First-principles data

vdW-DF3-opt2 predicts that SnPb2SiO8 (P2/m) has a volume of 12 Å³/atom.